Crystal	Symmetry	Method	Remark	Magnetic moment [μB/formula unit]
orthorhombic CuGeO3	Pmma	PBEsol+SOC	other calculations of this phase find no net moment	0.95
CoSnO4	P2/m	r2SCAN+U+rVV10	-	0.00
GaCo₃Ge₂	P6/mmm	BLYP	-	0.48
V₂ThBaO₆	P2₁/m	r2SCAN+U	-	0.00